We ran r²SCAN on HfHgPd (space group P4/nmm) (remark: doubtful) and found that its c is 10.06 Å and its mean Hg-site bond distance (CN = 14) is 3.173 Å.

When Y8C3Se3S (space group R-3m) is calculated with r²SCAN, the CIE L* is 63, the a* is 1, the CIELAB yellow-blue coordinate b* is 4 and the C* is 4.